DFT results

* ScHf2N3 in P-3m1: r²SCAN cell volume (6 atoms) 69.03 Å³
* trigonal ZrTiInN in P-3m1: r²SCAN cell volume 127.7 Å³, number of atoms in the cell 8
* tetragonal RbKZnO2 in I4mm: HSE cell volume (Z = 2) 221.5 Å³
* pyrite-type magnesium ditelluride: MACE-MPA-0 (machine-learned potential) cell volume (12 atoms) 359.5 Å³
* ZnHgTe2 in P3m1: GGA-PBEsol cell volume 124.5 Å³, number of formula units Z 1
* triclinic CuAgAs2O4 in P1: r²SCAN cell volume (8 atoms) 127.7 Å³
* orthorhombic Li2Na2HfTe4 in C222: DFT-LDA cell volume (Z = 2) 886.1 Å³
* rhombohedral SbAlPAs in R3m: PET-OMat-S (machine-learned potential) cell volume (hexagonal axes) 659.0 Å³, number of atoms in the cell 24